Calculated properties

formula; symmetry; functional; remark; total magnetic moment per atom [μ_B/atom]
CaMg4O5; R-3m; HSE06; -; 0.00
C1 Cd1 O6 Re1; P1̄; r2SCAN; -; 0.00
NaCuS4; P2/m; r2SCAN; -; 0.00
Li1 O4 Rb1 Y2; R3̄m; r2SCAN; -; 0.00
SrZrO3; P4mm; r2SCAN; -; 0.00
Cu1 O4 S1; Cmcm; r²SCAN+rVV10; -; 0.00
N1 O1 P1; P3₂; HSE06; -; 0.00
Al1 Nb1 O6 Pb1 Sr1; F4̄3m; r2SCAN; -; 0.00
Mo2 O7 Tl2; Cmce; r²SCAN+rVV10; -; 0.00
I2 Pb1; Pa3̄; PBE; -; 0.00
Be2 Ir1 Li1; Fm3̄m; r2SCAN; -; 0.00
Cl2 In1 S2 Sc1; P2/c; r2SCAN; -; 0.00
Ca1 H1 Na2 Sb1; P4/mmm; r²SCAN+rVV10; -; 0.00
Li1 N2 Na1; P6₃/mmc; r2SCAN; -; 0.00
ReZn; P63/mmc; r2SCAN; -; 0.00
Ca1 O10 U3; P1; r2SCAN; -; 0.00
Cd1 Sn1 Te4 Tl2; I4̄2m; PBEsol; -; 0.00
Ba1 F4 Mg1; P6̄2m; r2SCAN; -; 0.00
I2 La2 Te1; R3̄m; vdW-DF3-opt2; -; 0.00
Mn2PtO6; C2/m; r2SCAN; the magnetic order is undecided; 0.00
eulytine (Bi₄Si₃O₁₂); -; r2SCAN; -; 0.00
Al1 Cl3 N2; P6₃mc; r²SCAN+D4; -; 0.00
Mo2 Na1 O6; Fm3̄m; r2SCAN; -; 0.00
Nb1 O2; P2₁/c; r²SCAN+rVV10; -; 0.00